* orthorhombic BaYNi$_{10}$ (Pmmm): r2SCAN avg. Bader charge (Ba) 1.09 e, avg. Bader charge (Y) 1.75 e, avg. Bader charge (Ni) -0.28 e
* monoclinic Rb$_3$NaCe$_2$Te$_6$ (C2/m): r²SCAN+rVV10 avg. Bader charge (Rb) 0.78 e, avg. Bader charge (Na) 0.85 e, avg. Bader charge (Ce) 1.72 e, avg. Bader charge (Te) -1.10 e
* monoclinic Sn$_4$SiSe$_6$ (Cc): r²SCAN+rVV10 avg. Bader charge (Sn) 0.91 e, avg. Bader charge (Si) 2.21 e, avg. Bader charge (Se) -0.97 e
* orthorhombic CoPd (Cmmm): r2SCAN avg. Bader charge (Co) 0.40 e, avg. Bader charge (Pd) -0.40 e
* cubic CrRhGa$_2$ (Fm-3m): r2SCAN avg. Bader charge (Cr) 0.67 e, avg. Bader charge (Rh) -1.01 e, avg. Bader charge (Ga) 0.17 e
* monoclinic YSc$_2$HfP$_4$ (P2/m): r2SCAN avg. Bader charge (Y) 1.79 e, avg. Bader charge (Sc) 1.69 e, avg. Bader charge (Hf) 1.92 e, avg. Bader charge (P) -1.77 e
* Y2Cr3O12 (Fddd): r2SCAN avg. Bader charge (Y) 2.33 e, avg. Bader charge (Cr) 2.20 e, avg. Bader charge (O) -0.94 e
* tetragonal Sr$_2$NiIr$_3$Sn$_4$ (P-4m2): r2SCAN avg. Bader charge (Sr) 1.43 e, avg. Bader charge (Ni) -0.30 e, avg. Bader charge (Ir) -1.39 e, avg. Bader charge (Sn) 0.40 e
* cubic CuSbSe (P2$_1$3): r2SCAN avg. Bader charge (Cu) 0.21 e, avg. Bader charge (Sb) 0.43 e, avg. Bader charge (Se) -0.64 e
* triclinic C$_{14}$H$_{18}$N$_2$O (P-1): r²SCAN+rVV10 avg. Bader charge (C) 0.15 e, avg. Bader charge (H) 0.05 e, avg. Bader charge (O) -1.24 e, avg. Bader charge (N) -0.84 e
* Ru2IrGa3 (P4/mmm): r2SCAN avg. Bader charge (Ru) -0.58 e, avg. Bader charge (Ir) -0.90 e, avg. Bader charge (Ga) 0.68 e
* tetragonal Cu$_5$Au$_2$Ga (I4/mmm): r2SCAN avg. Bader charge (Cu) 0.12 e, avg. Bader charge (Au) -0.44 e, avg. Bader charge (Ga) 0.30 e
* orthorhombic Na$_2$FeCl$_4$ (Pbam): r²SCAN+U avg. Bader charge (Na) 0.89 e, avg. Bader charge (Fe) 1.37 e, avg. Bader charge (Cl) -0.79 e
* orthorhombic SrNi$_2$Si$_2$ (Cmcm): r2SCAN avg. Bader charge (Sr) 1.41 e, avg. Bader charge (Ni) -0.67 e, avg. Bader charge (Si) -0.03 e
* LiSrPd (P4/nmm): r2SCAN avg. Bader charge (Li) 0.85 e, avg. Bader charge (Sr) 1.23 e, avg. Bader charge (Pd) -2.08 e
* orthorhombic NiMn$_5$O$_4$(BO$_3$)$_2$ (Pmc2$_1$): r²SCAN+U avg. Bader charge (Ni) 1.36 e, avg. Bader charge (Mn) 1.66 e, avg. Bader charge (B) 2.41 e, avg. Bader charge (O) -1.45 e